Simulation summary

compound, symmetry, method, result, observed
B3Br15Nb2, P3, r2SCAN+D4, density 3.23 g/cm³; energy above competing phases 71 meV/atom, -
C14 Mg2Y, -, r²SCAN, density 2.92 g/cm³; energy above competing phases -6 meV/atom; cohesive energy 2.62 eV/atom; states at Fermi level 0.90 per eV per atom, -
KNbS2, P63/mmc, PBEsol, density 4.170 g/cm³; mean distance to the nearest neighbour 2.635 Å; lattice constant a 3.419 Å; lattice constant c 15.43 Å; mean distance from the K site to its 6 nearest neighbours 3.055 Å, "a = 3.345, c = 16.22 Å"
AuLi2P, P63/mmc, HSEsol, density 6.75 g/cm³, -
CsCu(BF4)F2, Cmcm, r²SCAN, density 3.60 g/cm³; energy above competing phases 48 meV/atom; cohesive energy 4.52 eV/atom, -
IrP2Th2, I4/mmm, r²SCAN, density 10.44 g/cm³; energy above competing phases 246 meV/atom; cohesive energy 6.45 eV/atom; states at Fermi level 0.45 per eV per atom, -
AgI, Cmcm, r2SCAN+rVV10, density 6.85 g/cm³; cohesive energy 2.57 eV/atom, "AgI (cubic): density = 5.67 g/cm³; AgI (phase not stated): cohesive energy = 453.23 kJ/mol, or 2.3487 eV per atom (enthalpy of atomisation at 298.15 K)"
Y6NiCl10, P-1, r2SCAN+rVV10, density 3.46 g/cm³; energy above competing phases -18 meV/atom; cohesive energy 4.81 eV/atom, -
CuHf2Pd, Fm-3m, PBE, density 12.26 g/cm³; energy above competing phases 87 meV/atom; cohesive energy 5.35 eV/atom; states at Fermi level 1.06 per eV per atom, -
O4SrW, P4/nbm, r²SCAN, density 6.38 g/cm³; cohesive energy 6.37 eV/atom, "O4SrW (scheelite, I41/a): density = 6.354 g/cm³"
hexagonal GeMnNi, P63/mmc, r²SCAN, density 7.92 g/cm³; cohesive energy 4.21 eV/atom; states at Fermi level 0.47 per eV per atom, -
AgBSe2, I-42d, r2SCAN+rVV10, density 6.09 g/cm³; energy above competing phases 45 meV/atom; cohesive energy 3.85 eV/atom, -
MnO, Amm2, r2SCAN+U, density 4.54 g/cm³, "MnO (manganosite, Fm-3m): density = 5.36 g/cm³ (specific gravity of mineral)"
Eu3Ga8, Immm, r²SCAN, density 6.98 g/cm³; energy above competing phases -8 meV/atom; cohesive energy 3.24 eV/atom; states at Fermi level 0.59 per eV per atom, -
rhombohedral FeF3, R-3c, PBE+U, density 3.30 g/cm³, density = 3.52 g/cm³ (293 K)
α-B3LaO6, -, r²SCAN, density 4.20 g/cm³; cohesive energy 6.93 eV/atom, "density = 4.219 g/cm³ (single crystal, calculated from X-ray cell)"